Simulation summary

hexagonal MgCd5 (P-62m) by LAK (remark: doubtful: it includes the strain energy of another functional's geometry) => mixing energy relative to Cd and Mg in the P63/mmc structure -10.17 meV atom⁻¹